First-principles data

1. β-Mo<sub>3</sub>Gd<sub>2</sub>O<sub>12</sub> [P-42<sub>1</sub>m]: r2SCAN (remark: the magnetic order is undecided) total magnetic moment 0.00 μB per formula unit
2. V<sub>2</sub>P<sub>4</sub>S<sub>13</sub> [P-1]: r²SCAN+rVV10 magnetic moment 0.00 μB/formula unit
3. CdCu<sub>2</sub>PbSeS<sub>3</sub> [Cm]: r2SCAN total spin moment 0.00 μB/formula unit
4. K2VI3F [Immm]: HSEsol (remark: another spin order may be lower) magnetic moment per formula unit 3.00 μB
5. CuAuCo [P3m1]: PBE total spin moment 0.00 μB per formula unit
6. Ir<sub>4</sub>Fe<sub>5</sub> [I4/mmm]: r2SCAN total magnetic moment 0.00 μB/formula unit
7. Fe<sub>6</sub>WSi [P4/mmm]: r2SCAN net magnetic moment per formula unit 11.51 μB
8. GaAgPtMn [F-43m]: r²SCAN+rVV10 (remark: another spin order may be lower) total magnetic moment 4.17 μB/formula unit
9. MnRbCsBr<sub>4</sub> [P2<sub>1</sub>/m]: r²SCAN+U+rVV10 magnetic moment 0.00 μB/formula unit
10. FeTi<sub>3</sub>N [Cmcm]: r2SCAN net moment per formula unit 0.00 μB
11. CrO(OH) [R3m]: r²SCAN+U magnetic moment 0.00 μB/formula unit
12. Hg2SCN [C2/m]: optB88-vdW total magnetic moment per formula unit 0.00 μB
13. Ta<sub>6</sub>Si<sub>5</sub> [Ibam]: r2SCAN magnetic moment 0.00 μB per formula unit
14. AgFeI4 [I-4]: PBEsol (remark: not the ground state) total magnetic moment 4.97 μB/formula unit
15. SiO2 [I-43m]: r2SCAN net magnetic moment per formula unit 0.00 μB
16. MoCoSrN<sub>3</sub> [P2<sub>1</sub>/c]: r2SCAN (remark: the magnetic order is undecided) magnetic moment 0.00 μB per formula unit
17. Nb<sub>2</sub>FeCa<sub>3</sub>O<sub>9</sub> [P-3m1]: r2SCAN (remark: another spin order may be lower) total spin moment 4.00 μB per formula unit
18. As2SeS2 [Pna21]: r²SCAN+D4 net moment 0.00 μB/formula unit
19. Ba2LaIrO6 [R-3]: rSCAN net moment 2.0 μB/formula unit
20. Nd2InNO3 [I4mm]: PBEsol+SOC (remark: another spin order may be lower) magnetic moment 5.91 μB per formula unit
21. Co<sub>4</sub>Mg<sub>3</sub>Ge<sub>3</sub> [P4/nmm]: r2SCAN (remark: the magnetic order is undecided) total magnetic moment 2.5 μB/formula unit
22. WCo2Al [Fm-3m]: TM net moment 2.88 μB per formula unit
23. CoLaGe [P4/nmm]: PBEsol+SOC total spin moment 0.39 μB/formula unit
24. CdNaP [P6<sub>3</sub>/mmc]: r²SCAN+rVV10 total spin moment 0.00 μB/formula unit